Computed values

Au6CdZrS6 [R3]
functional: GGA-PBEsol
unit cell volume (hexagonal axes, Z = 3): 979.5 Å³